Simulation summary

| formula | symmetry | theory | remark | result |
|---|---|---|---|---|
| NbNaCs₂Br₆ | Fm-3m | r2SCAN+rVV10 | - | unit cell volume 1320 Å³; number of atoms in the cell 40; volume per atom 32.99 Å³ |
| TiHfCN | R3m | HSE06 | - | unit cell volume (hexagonal axes) 130.4 Å³; number of formula units Z 3 |
| TiS₃ | Cmcm | r2SCAN+rVV10 | - | unit cell volume 301.7 Å³; number of atoms in the cell 16 |
| Ti₄TaZr₃Si₈ | Pmm2 | PBE | - | unit cell volume (Z = 1) 257.3 Å³ |
| RhPt2Pd2Au3 | P2/m | PBE | - | unit cell volume 129.2 Å³; number of atoms in the cell 8; volume per atom 16.15 Å³ |
| AlAuTi | P-6m2 | r2SCAN | - | unit cell volume 49.49 Å³; number of formula units Z 1; volume per atom 16.50 Å³ |
| WSe3 | P21/m | r2SCAN+rVV10 | - | unit cell volume (Z = 2) 180.2 Å³; volume per atom 22.53 Å³ |
| MnIrSr₃O₇ | I4mm | PBE+U | - | unit cell volume (Z = 2) 318.2 Å³; volume per atom 13.26 Å³ |
| Ga₃B₄As₄Sb₃ | R3m | MACE-MPA-0 (machine-learned potential) | - | unit cell volume (hexagonal axes) 812.3 Å³; number of formula units Z 3 |
| post-perovskite Ga₂O₃ | - | PBE | - | unit cell volume 193.2 Å³; number of formula units Z 4; volume per atom 9.662 Å³ |
| GaBN₂ | P-4m2 | r2SCAN | - | unit cell volume 33.71 Å³; number of atoms in the cell 4 |
| GaTiCa | P4/nmm | HSE06 | - | unit cell volume (Z = 2) 140.2 Å³; volume per atom 23.37 Å³ |
| In₃Cu₈Ag | R3m | r2SCAN | - | unit cell volume (hexagonal axes) 519.0 Å³; number of formula units Z 3; volume per atom 14.42 Å³ |
| Sc₄BSe₃ | R-3m | r2SCAN | - | unit cell volume (hexagonal axes, Z = 3) 461.8 Å³; volume per atom 19.24 Å³ |
| KCaGd2Y3O5Br2Cl4 | Cm | HSE06 | - | unit cell volume 872.6 Å³; number of formula units Z 2 |
| ZnHf₂ | I4/mmm | OFR2 | - | unit cell volume 114.3 Å³; number of atoms in the cell 6; volume per atom 19.04 Å³ |
| A15 V₃Sb | Pm-3n | r2SCAN | - | unit cell volume 118.3 Å³; number of formula units Z 2; volume per atom 14.79 Å³ |
| Nb₂BeRb₄Te₈ | P-1 | r2SCAN+rVV10 | - | unit cell volume 1165 Å³; number of atoms in the cell 30 |
| InSb-IV | Cmcm | MACE-MPA-0 (machine-learned potential) | doubtful: it relaxed to a cell whose proportions differ from the given one's by over 8% | unit cell volume (Z = 12) 705.0 Å³ |
| AsSe | Fm-3m | PBE | - | unit cell volume 175.0 Å³; number of atoms in the cell 8; volume per atom 21.87 Å³ |
| NbCu | R-3m | PBE | - | unit cell volume (hexagonal axes) 93.12 Å³; number of formula units Z 3 |
| Tl₂HCl | P4/mmm | LDA | - | unit cell volume (Z = 1) 104.2 Å³ |
| B2 OsTi | Pm-3m | rVV10 | - | unit cell volume 30.22 Å³; number of atoms in the cell 2 |
| CeLi₃As₂ | P-3m1 | r2SCAN | - | unit cell volume 113.0 Å³; number of atoms in the cell 6; volume per atom 18.84 Å³ |
| AlBP₂ | P-4m2 | PET-OMAD-S (machine-learned potential) | - | unit cell volume 62.70 Å³; number of formula units Z 1 |
| Sn₄HfSe₁₀ | P-3m1 | SevenNet-l3i5+D3(BJ) (machine-learned potential) | - | unit cell volume (15 atoms) 388.9 Å³; volume per atom 25.93 Å³ |
| ZrTa₂C₃ | P4/nmm | r2SCAN | - | unit cell volume 140.4 Å³; number of atoms in the cell 12 |
| BiSbSe₃ | C2/m | HSE06+D3 | - | unit cell volume (20 atoms) 577.0 Å³ |
| RuMg₂Y | Cmcm | r2SCAN | - | unit cell volume 341.3 Å³; number of formula units Z 4; volume per atom 21.33 Å³ |
| LaSbAl₂O₆ | R32 | PBEsol | - | unit cell volume (hexagonal axes, Z = 3) 318.8 Å³ |
| OsZrSe | F-43m | r2SCAN+rVV10 | - | unit cell volume 229.1 Å³; number of formula units Z 4; volume per atom 19.09 Å³ |
| ClOF3 | Cm | r2SCAN+rVV10 | - | unit cell volume (Z = 2) 137.5 Å³ |